Calculations on the (101) surface of Zr3Pd4Bi2Sb2 in I-42m (ending in Bi over Pd, from the bulk band edges) with DFT-r2SCAN yield an E_vac − E_CBM of 4.0 eV.

Calculations on tetragonal V2Ba2RbF11 in I4/mmm, no. 139 with r2SCAN+U shifted to the HSE06 gap yield a zero-frequency electronic refractive index of 1.49, an electronic dielectric constant of 2.22, a real part of the complex refractive index at 589 nm of 1.50, a long-wavelength birefringence of 0.023, a birefringence at 589 nm of 0.024 and an Abbe coefficient of 77.